We ran r2SCAN+U on Rb₂Ni(H₂P₂O₇)₂·2H₂O in P1̄, no. 2 (at 300 K) and found that its isochoric volumetric heat capacity is 1.94 MJ/(m³ K). When KBe2(BO3)F2 in R-3c (at 300 K) is calculated with DFT-r2SCAN, the isochoric volumetric heat capacity is 2.21 MJ/(m³ K). When Mo₂Si₄O₂₃P₄ in P1̄, no. 2 (at 300 K) is calculated with r2SCAN+U, the isochoric volumetric heat capacity is 1.86 MJ/(m³ K). We ran DFT-r2SCAN on ScYGe₂O₇ in C2, no. 5 (at 300 K) and found that its isochoric volumetric heat capacity is 2.33 MJ/(m³ K).